Computed values

r2SCAN with HSE06 band edges predicts that ScB2 on 4H-SiC(0001) (remark: this method failed its lab check) has an n-type Schottky barrier of 1.23 eV and a p-type Schottky barrier of 1.90 eV.
r2SCAN gives Ti<sub>4</sub>AgAl<sub>5</sub> intermetallic [P4/mmm, #123] (lattice parameters set to Ni<sub>4</sub>AgAl<sub>5</sub> values) an average DOS within approximately ±0.2 eV of the Fermi level of 0.524 states/eV per atom.
r2SCAN with HSE06 band edges gives Al<sub>Zn</sub> in zinc molybdenum oxide (Zn<sub>3</sub>Mo<sub>2</sub>O<sub>9</sub>) [P2<sub>1</sub>/m, #11] (at (0, 0, 0), Wyckoff 2a) (remark: further charges may be stable) an emission FWHM at 300 K for hole capture in charge state 0 of 0.70 eV.
r2SCAN predicts that iron palladium selenide (FePd<sub>5</sub>Se) [P4/mmm, #123] has a theoretical E<sub>g</sub> of 0.00 eV.
r2SCAN with hybrid band edges predicts that the a-Zr<sub>0.7</sub>Tb<sub>0.3</sub>O<sub>1.13</sub>N<sub>0.48</sub>–GaN interface (remark: a learned potential made the glass; 4f levels left out) has an E<sub>v</sub>(GaN) - E<sub>v</sub>(Zr<sub>0.7</sub>Tb<sub>0.3</sub>O<sub>1.13</sub>N<sub>0.48</sub>) of -0.052 eV.
r2SCAN with HSE06 band edges gives the FeB<sub>4</sub>/4H-SiC(0001) interface (remark: this method failed its lab check) an n-type Schottky barrier of 0.31 eV and a p-type Schottky barrier of 2.83 eV.
r2SCAN gives hafnium niobium carbide (HfNb<sub>2</sub>C<sub>2</sub>) [C2/m, #12] a unit cell dimension a of 5.426 angstrom, a lattice constant b of 9.872 angstrom, a lattice constant c of 3.222 angstrom, a density of 9.286 g/cm^3, an avg. NN distance r<sub>NN</sub> of 2.207 angstrom and an avg. distance from Nb to its 4 NNs of 2.188 angstrom.
r2SCAN+U predicts that LiCr<sub>2</sub>SbO<sub>6</sub> [R3, #146] has a cell volume per atom of 10.3 Å³/atom.
HSE06 predicts that C5H6F6O2 [P1] has a theoretical E<sub>g</sub> of 7.71 eV.
r2SCAN with hybrid band edges predicts that amorphous Pr0.8Al0.2O1.5 on 4H-SiC (remark: a learned potential made the glass; 4f levels left out) has an E<sub>v</sub>(4H-SiC) - E<sub>v</sub>(Pr<sub>0.8</sub>Al<sub>0.2</sub>O<sub>1.5</sub>) of 1.923 eV.
r2SCAN gives ScMn<sub>2</sub>Al<sub>4</sub> intermetallic [I4/mmm, #139] an imaginary part of the interband dielectric function at 0.5 eV of 65, an imaginary part of the interband dielectric function at 0.75 eV of 42, an imaginary part of the interband dielectric function at 1 eV of 30, an imaginary part of the interband dielectric function at 1.25 eV of 24, an imaginary part of the interband dielectric function at 1.5 eV of 20 and an imaginary part of the interband dielectric function at 2 eV of 17.
r2SCAN+rVV10 and r2SCAN predicts that AgCuGa<sub>2</sub>Te<sub>2</sub>Se<sub>2</sub> [C2, #5] has a Froehlich coupling parameter of the electron polaron of 0.124, an electron-polaron binding energy E<sub>b</sub> of 3.2 meV, a m*<sub>pol</sub> (electron) of 0.080 m₀, a hole polaron coupling constant (Froehlich alpha) of 0.312, an E<sub>bind</sub> of the hole polaron of 8.2 meV and a mean LO phonon frequency ω<sub>LO</sub> of 26 meV.